Formula & Space group & Method & Result \\
\hline
C$_{4}$H$_{7}$N$_{5}$O & P$\bar{1}$, triclinic & r2SCAN+rVV10 & electron effective mass at 14° from [1$\bar{1}$0] 1.4 m0; electron effective mass at 10° from [101] 2.5 m0; electron effective mass at 13° from [11$\bar{1}$] 4.4 m0 \\
MgZn$_{2}$O$_{3}$ & Imm2, orthorhombic & r2SCAN & effective electron mass in the a direction 0.27 m0; conduction-band effective mass along c 0.28 m0; b-axis electron effective mass 0.28 m0 \\
Pr$_{6}$Si$_{4}$S$_{17}$ & P$\bar{1}$, triclinic & r2SCAN & electron effective mass along a direction 13° from the reciprocal axis c* 3.0 m0; electron effective mass at 17° from [1$\bar{1}$0] 4.8 m0; electron effective mass at 11° from [110] 10 m0 \\
Cs2HgZn2Se4 & C2/m & r2SCAN+rVV10 & b-axis electron effective mass 0.26 m0; electron effective mass at 22° from the c axis 0.33 m0; electron effective mass at 12° from [101] 0.48 m0 \\